| crystal | space group | system | functional | remark | result |
|---|---|---|---|---|---|
| Ba5Ga | P4/mmm | (110) slab, 5.8 Å slab | r2SCAN | - | average DOS within approximately ±0.2 eV of the Fermi level 1.521 states/eV per atom |
| ordered AlSb0.5As0.5 | P-4m2 | (112) slab, terminated by Al over AlSbAs | r2SCAN+rVV10 | - | surface energy σ 0.81 J/m^2 |
| TaNiAs2 | Pnma | - | r2SCAN | - | 5d orbital population per Ta atom (occupied states) 4.2; normalized first moment of the occupied Ta 5d projected density of states about EF -3.33 eV; 3d orbital population per Ni atom (occupied states) 8.9; normalized first moment of the occupied Ni 3d projected density of states about EF -2.39 eV; 4s orbital population per As atom (occupied states) 1.6; normalized first moment of the occupied As 4s projected density of states about EF -12.13 eV |
| SrPdZnSn2 | P4/nmm | - | r2SCAN | - | crystal density 6.97 g/cm^3 |
| Ba2Au2SnAs | P-6m2 | - | r2SCAN | - | volume 29.9 Å³ per atom |
| RhAsS | Pca21 | - | r2SCAN + SOC | The undoped crystal's own electrons and holes change the coefficient by 10 μV/K or more up to 10¹⁸ per cm³ at 900 K, and the second set's often at heavier doping and lower temperature too. Those values hang on the gap, and on giving electrons and holes the same relaxation time. r2SCAN usually makes a gap too narrow. HSE06 gives these bands a gap of 1.83 eV | undoped conductivity σ divided by scattering time τ at 900 K 0.0056 ×10¹⁸ per Ω m s |
| CaTaO2N | I4/mcm | - | r2SCAN | - | bulk elastic modulus 201 GPa |
| Pd2AgSn8 | C2/m | - | r2SCAN | - | imaginary part of the dielectric constant due to interband transitions at 3 eV 13; imaginary part of the dielectric constant due to interband transitions at 5 eV 5.0 |
| (NH4)2Cu(PO3F)2·2H2O | C2/m | - | r2SCAN+U+rVV10 | - | energy above the hull (EAH) 10 meV atom⁻¹; crystal density 2.39 g/cm^3 |
| ZrSnS3 | Pnma | - | HSEsol | the highest of several in any direction | longitudinal optical phonon frequency at the Γ point 350 cm^-1 |
| Fe5Co3Ni6 | Cm | - | EAM (force field) | - | bulk elastic modulus 147 GPa |
| CuIrS2 | P21/m | - | r2SCAN | - | elastic constant C46 -2.1 GPa |
| C20H16Br2 | P-1 | -0.75% isotropic strain within the (001) plane | r2SCAN+rVV10 | - | electron band mass 1.47 m0 |
| Rb2WO2F4 | C2/m | - | r2SCAN | - | electron mass parallel to the b-axis 5.4 m0 |
| Ta3Nb4Au2 | C2/m | - | r2SCAN | - | CIELAB lightness L* 82; redness (a*) 0.00; CIE b* 4; metric chroma C*ab 4 |
| K3Tb(PO4)2 | P21/m | (10-2) slab | r2SCAN | - | surface energy σ 0.53 J/m^2 |